First-principles data

| formula | theory | remark | result |
|---|---|---|---|
| largely disordered Zr$_3$Pt/a-Al$_2$O$_3$ | r2SCAN meta-GGA | a learned potential made the glass | workfunction of the detached gate metal 3.336 eV; rigid work of separation 4.899 J m-2 |
| GaLu/a-Al$_2$O$_3$ | r2SCAN meta-GGA | a learned potential made the glass | workfunction of the detached gate metal 3.089 eV; rigid work of separation 2.437 J m-2 |
| CrFe on amorphous Al2O3 | r2SCAN meta-GGA | a learned potential made the glass | workfunction of the detached gate metal 4.179 eV; rigid work of separation 2.555 J m-2 |
| TaSi$_3$/a-HfO$_2$ | r2SCAN meta-GGA | a learned potential made the glass | workfunction of the detached gate metal 4.574 eV; rigid work of separation 1.806 J m-2 |
| Sr$_3$Nb/a-Al$_2$O$_3$ | r2SCAN meta-GGA | a learned potential made the glass | workfunction of the detached gate metal 2.577 eV |
| crystalline Mo$_3$TiN$_4$/a-HfO$_2$, interfacial oxygen 2 nm⁻² | r2SCAN meta-GGA | a learned potential made the glass | workfunction of the detached gate metal 4.837 eV; rigid work of separation 3.654 J m-2 |
| Au$_3$Be/a-Al$_2$O$_3$ | r2SCAN meta-GGA | a learned potential made the glass | workfunction of the detached gate metal 4.515 eV; rigid work of separation 1.448 J m-2 |
| CdIr on amorphous HfO2 | r2SCAN meta-GGA | a learned potential made the glass | workfunction of the detached gate metal 3.911 eV; rigid work of separation 0.863 J m-2 |